mBEEF predicts that YTa2Ge2 in I4/mmm has a unit cell volume of 189.8 Å³ and a number of atoms in the cell of 10.
r2SCAN predicts that CrMn2Pd9 in P4/mmm has a unit cell volume of 177.8 Å³ and a number of atoms in the cell of 12.
PBEsol gives CsCl-type TlBr a volume of the conventional unit cell of 60.95 Å³, a number of atoms in the cell of 2 and a volume per atom of 30.48 Å³.
HSE06 predicts that La₃Pb₇ in Cmmm has a unit-cell volume of 617.0 Å³ and a number of atoms in the cell of 20.
SG4 gives Ca₂PtNi₃ in R3̄m a unit cell volume (hexagonal axes, 18 atoms) of 282.8 Å³.
rigid-ion Morse (force field) gives MgZnO2 in P4/mmm a unit cell volume of 37.15 Å³ and a number of formula units Z of 1.
r2SCAN gives YV6Ge6 in P6/mmm a volume of the conventional unit cell (13 atoms) of 199.3 Å³.
r2SCAN predicts that La₆Co₂Mn in P3̄1m has a unit cell volume of 273.9 Å³ and a number of atoms in the cell of 9.
r2SCAN+rVV10 predicts that double perovskite Sr₂DyRuO₆ has a cell volume (Z = 2) of 271.4 Å³.
r2SCAN predicts that Ti3Cu4Si2 in P-62m has a unit-cell volume (Z = 1) of 121.5 Å³ and a volume per atom of 13.50 Å³.
MACE-MPA-0 (machine-learned potential) predicts that TaNiSi₃ in P2/m (remark: doubtful: it relaxed to a cell whose proportions differ from the given one's by over 8%) has a unit-cell volume (Z = 2) of 141.6 Å³.
PET-OMat-S (machine-learned potential) gives Al₄BAs₅ in R3m a volume of the unit cell (hexagonal axes, 30 atoms) of 650.9 Å³.
PBE predicts that Cs₂KVF₆ in I4/mmm has a unit cell volume (20 atoms) of 389.4 Å³.
PET-OMat-S (machine-learned potential) gives Ti3Zr2N5 in R-3m a unit cell volume (hexagonal axes) of 319.2 Å³, a number of atoms in the cell of 30 and a volume per atom of 10.64 Å³.
PET-OMAD-S+D3(BJ) (machine-learned potential) predicts that K₃TeF in Pm3̄m has a conventional cell volume (5 atoms) of 133.0 Å³ and a volume per atom of 26.60 Å³.
HSE06 gives SrGe3SiO9 in P321 a unit cell volume (Z = 3) of 525.4 Å³.